DFT results

Within GGA-PBEsol, SbAlPAs [P3m1, No. 156] is found to have a volume of the conventional unit cell of 106.9 Å³ and a number of formula units Z of 1.
Within mBEEF, Mg<sub>2</sub>ZrPt<sub>3</sub> [P4/mmm, No. 123] is found to have a unit cell volume of 96.07 Å³ and a number of atoms in the cell of 6.
MnAl2SiO6 [C2] was studied in r2SCAN+U, where its unit cell volume equals 404.4 Å³ and its number of formula units Z equals 4.
Within r2SCAN+rVV10, MoSe [Pmm2] is found to have a unit-cell volume (80 atoms) of 1573 Å³ and a volume per atom of 19.66 Å³.
Within HSE, KGaO<sub>2</sub> [I-42d, No. 122] is found to have a cell volume (Z = 4) of 244.6 Å³.
Within GGA-PBEsol, ScCoRu [Imma, No. 74] is found to have a unit cell volume of 172.8 Å³, a number of atoms in the cell of 12 and a volume per atom of 14.40 Å³.
RbY<sub>2</sub>TlSe<sub>4</sub> [P-6m2, No. 187] was studied in SCAN+rVV10, where its conventional cell volume equals 234.9 Å³ and its number of atoms in the cell equals 8.
Within GGA-PBEsol, Na2PtH4 [I4/mmm] is found to have a unit cell volume of 179.1 Å³, a number of atoms in the cell of 14 and a volume per atom of 12.79 Å³.
Within r²SCAN, CrCl3 [P63/mcm] is found to have a unit cell volume of 203.0 Å³ and a number of atoms in the cell of 8.
Within LAK, TiSiO4 [F-43m] is found to have a cell volume V of 496.7 Å³, a number of formula units Z of 4 and a volume per atom of 20.70 Å³.
Within r²SCAN, BiMgGaS<sub>4</sub> [Imma, No. 74] is found to have a unit cell volume (Z = 4) of 625.5 Å³.
Within r²SCAN, 6H-BaRuO<sub>3</sub> is found to have a unit cell volume of 403.8 Å³, a number of formula units Z of 6 and a volume per atom of 13.46 Å³.